[r²SCAN] Sc3TiNi4 (P4/mmm): reflectance at a wavelength of 450 nm = 40 %, reflectance at a wavelength of 550 nm = 35 %, reflectance at a wavelength of 633 nm = 39 %, reflectance at a wavelength of 650 nm = 40 %
[r²SCAN] monoclinic Ti8FeCo2 (C2/m): reflectance at a wavelength of 450 nm = 57 %, reflectance at a wavelength of 550 nm = 57 %, reflectance at a wavelength of 633 nm = 55 %, reflectance at a wavelength of 650 nm = 55 %
[r²SCAN] tetragonal MgNiRh2N (P4/mmm): reflectance at a wavelength of 450 nm = 42 %, reflectance at a wavelength of 550 nm = 57 %, reflectance at a wavelength of 633 nm = 62 %, reflectance at a wavelength of 650 nm = 62 %
[r²SCAN] SrCu2Sb2 (P4/nmm): reflectance at a wavelength of 450 nm = 49 %, reflectance at a wavelength of 550 nm = 40 %, reflectance at a wavelength of 633 nm = 31 %, reflectance at a wavelength of 650 nm = 30 %
[r²SCAN] tetragonal ScCu5Al2 (P4/mmm): reflectance at a wavelength of 450 nm = 48 %, reflectance at a wavelength of 550 nm = 51 %, reflectance at a wavelength of 633 nm = 56 %, reflectance at a wavelength of 650 nm = 59 %
[r²SCAN] orthorhombic Sc3Ir2Zn (Cmmm): reflectance at a wavelength of 450 nm = 43 %, reflectance at a wavelength of 550 nm = 53 %, reflectance at a wavelength of 633 nm = 56 %, reflectance at a wavelength of 650 nm = 56 %
[r²SCAN] tetragonal Sr2Mg4Sn3Bi (P-4m2): reflectance at a wavelength of 450 nm = 59 %, reflectance at a wavelength of 550 nm = 52 %, reflectance at a wavelength of 633 nm = 44 %, reflectance at a wavelength of 650 nm = 44 %
[r²SCAN] tetragonal Ba2GaAl4Si3 (P-4m2): reflectance at a wavelength of 450 nm = 56 %, reflectance at a wavelength of 550 nm = 56 %, reflectance at a wavelength of 633 nm = 53 %, reflectance at a wavelength of 650 nm = 53 %
[r²SCAN] Ca2AgZn4Si3 (P-4m2): reflectance at a wavelength of 450 nm = 52 %, reflectance at a wavelength of 550 nm = 46 %, reflectance at a wavelength of 633 nm = 42 %, reflectance at a wavelength of 650 nm = 42 %
[r²SCAN] Y3AsP2 (I4/mmm): reflectance at a wavelength of 450 nm = 34 %, reflectance at a wavelength of 550 nm = 35 %, reflectance at a wavelength of 633 nm = 37 %, reflectance at a wavelength of 650 nm = 37 %
[r²SCAN] tetragonal Zr2Co (I4/mcm): reflectance at a wavelength of 450 nm = 55 %, reflectance at a wavelength of 550 nm = 61 %, reflectance at a wavelength of 633 nm = 61 %, reflectance at a wavelength of 650 nm = 61 %
[r²SCAN] hexagonal PtInGa (P-62m): reflectance at a wavelength of 450 nm = 52 %, reflectance at a wavelength of 550 nm = 72 %, reflectance at a wavelength of 633 nm = 75 %, reflectance at a wavelength of 650 nm = 75 %